alpha-Sr2VO4
functional: PBEsol+DMFT
Sommerfeld coefficient: 33.838 mJ/(mol K²)